Simulation summary

## Magnéli phase V₅O₉
AM05 results
net spin moment: 0.50 μB/atom

## Mg2AsN3 (Cmc21), electrons
r2SCAN with spin–orbit coupling results
S (600 K, doping 1e+18 cm⁻³): -427 uV/K
S (600 K, doping 1e+19 cm⁻³): -235 uV/K
S (600 K, doping 1e+20 cm⁻³): -82 uV/K

## V₃Cr₃RhGa (R3), in the V₃Mo₃RhGa lattice
optB86b-vdW results
remark: doubtful
net spin moment: 0.31 μB/atom

## La3CuAl (C2/m)
r2SCAN results
Drude plasma energy ħΩ_p: 2.39 eV
square root of the mean-square Fermi velocity: 2.69 ×10⁵ m/s
electrical resistivity times electron MFP: 25.1 ×10⁻¹⁶ Ω m²
minimum plasma energy ħω_p: 2.20 eV
max. plasma freq.: 2.59 eV
resistivity × MFP along the best axis: 21.8 ×10⁻¹⁶ Ω m²

## ZrTe₃O₈ (Ia3̄)
HSE06+D3 results
remark: of the electrons alone, at long wavelengths
index of refraction: 2.05
birefringence: 0.000

## Zr2OsPtSb2 (P-4m2), (001) surface
r2SCAN results
surface ionisation energy: 3.90 eV

## Ca₃ZnAl₃ (C2/m)
r2SCAN results
electronic density of states at the Fermi level N(EF): 0.54 per eV per atom

## Be2GeSiP4 (I-4)
r2SCAN results
effective longitudinal optical phonon frequency: 56 meV